Reported measurements

## MgMnO3 (ilmenite, R-3, hexagonal axes, 30 atoms per cell, 298 K)
Experimental results
volume of the conventional unit cell: 290.8 Å³